{"formula": "Na4SiCN4", "sg": "C2/m", "xc": "r2SCAN meta-GGA", "unit cell volume [Å³]": 285.9, "number of formula units Z": 2}
{"formula": "CaCu2S2 (calcium copper sulfide)", "sg": "P-3m1", "xc": "r2SCAN meta-GGA", "unit cell volume [Å³]": 85.45, "number of atoms in the cell": 5, "volume per atom [Å³]": 17.09}
{"formula": "Li7Pb2 intermetallic", "sg": "P-3m1", "xc": "GGA-PBE", "unit cell volume (9 atoms) [Å³]": 168.0}
{"formula": "Cu3CS4", "sg": "I-42m", "xc": "HISS", "unit cell volume [Å³]": 246.8, "number of atoms in the cell": 16}